Task: estimate the DFT-r2SCAN result for K2LiRhH6 in Fm-3m, cubic.
Answer: relative mass loss Δm/m0 for the first H2 release step 2.74 %